DFT results

According to r²SCAN+U, rhombohedral ZnMnTi2O6 (No. 146) has a unit cell volume (hexagonal axes) of 318.9 Å³, a number of formula units Z of 3 and a volume per atom of 10.63 Å³. At the SevenNet-0 (machine-learned potential) level, NaLiI6O16 (P-4) shows a unit cell volume of 397.8 Å³, a number of formula units Z of 1 and a volume per atom of 16.58 Å³. According to r2SCAN meta-GGA, Zr2Fe2Co2GaAl (P-4m2) has a unit cell volume (8 atoms) of 114.2 Å³ and a volume per atom of 14.27 Å³. According to DFT (PBE), Ti3N (P6322) has a unit cell volume (8 atoms) of 111.2 Å³ and a volume per atom of 13.90 Å³. According to DFT-LDA, orthorhombic YScAg2S4 (No. 35) has a unit cell volume of 306.2 Å³, a number of formula units Z of 2 and a volume per atom of 19.14 Å³. At the DFT (PBE) level, Zn(OH)2 (P212121) shows a unit cell volume of 216.4 Å³ and a number of formula units Z of 4. According to r²SCAN+rVV10, arsenopyrite-type IrN2 has a unit cell volume of 109.2 Å³ and a number of formula units Z of 4. According to r2SCAN meta-GGA, rhombohedral AgNbO3 (No. 161) has a unit cell volume (hexagonal axes, 30 atoms) of 368.1 Å³. At the DFT (PBEsol) level, orthorhombic Ag5CuBi2 (No. 25) shows a unit cell volume of 154.0 Å³, a number of atoms in the cell of 8 and a volume per atom of 19.25 Å³. At the r2SCAN meta-GGA level, tetragonal La2YPt2 (No. 127) shows a unit cell volume (10 atoms) of 261.5 Å³. At the DFT (PBEsol) level, orthorhombic Al4PtNi (No. 65) shows a unit cell volume (12 atoms) of 169.2 Å³. At the r2SCAN meta-GGA level, rhombohedral BaIr (No. 166) shows a unit cell volume (hexagonal axes) of 453.9 Å³ and a number of formula units Z of 6.